1. tetragonal BaWO4(001) deposited on tetragonal Ba2SnO4(001): r2SCAN+rVV10 with HSE06 band edges valence offset (film less substrate) -1.82 eV, conduction offset (film less substrate) -0.03 eV